crystal  symmetry  method  remark  result
Mo2SSe3  P-6m2  GFN1-xTB (tight binding)  doubtful: it relaxed to a cell whose proportions differ from the given one's by over 8%  unit-cell volume 235.5 Å³; number of formula units Z 2
ScIn2AlN4  Cmmm  PET-OMAD-S (machine-learned potential)  -  unit-cell volume (16 atoms) 179.8 Å³; volume per atom 11.24 Å³